Computed values

Tersoff (force field) predicts that GeSi2 in P-3m1 has a cell volume of 125.1 Å³, a number of atoms in the cell of 6 and a volume per atom of 20.85 Å³.